DFT results

- Br4Cs2I2Sn [I4/mmm]: HSEsol net magnetic moment 0.00 μB/formula unit
- FeNi3O8Si2 [Pmc21]: r2SCAN magnetic moment 0.00 μB/formula unit
- Ag2CsTe3 [P21/m]: r2SCAN+rVV10 net moment per formula unit 0.00 μB
- CoFe5Pt4 [P4/mmm]: LDA (remark: another spin order may be lower) total magnetic moment per formula unit 17.13 μ_B